Cd2OTe (I-42d, #122), F substituting for O
functional: a hydrogen-like model (on r²SCAN's band mass)
remark: a hydrogen-like estimate
depth of the defect donor level from the conduction band edge (HSE06 hybrid functional): 0.00 eV
HSE06 depth of the defect's deepest level from the nearer band edge: 0.00 eV

In4Sb3As (P-43m, #215), Ga interstitial defect
functional: a hydrogen-like model (on r²SCAN+rVV10's band mass)
remark: a hydrogen-like estimate
depth of the defect donor level from the conduction band edge (HSE06 hybrid functional): 0.00 eV
HSE06 depth of the defect's deepest level from the nearer band edge: 0.00 eV

wurtz-stannite Cu2CdSiS4, S-site vacancy
functional: the study of a defect in HSE06 (with r²SCAN+rVV10's lattice and size correction)
depth of the defect donor level from the conduction band edge (HSE06 hybrid functional): 2.21 eV
HSE06 defect acceptor level above the VBM: 1.97 eV
distance of the deepest anion-vacancy transition level from the closest band edge in HSE06: 0.43 eV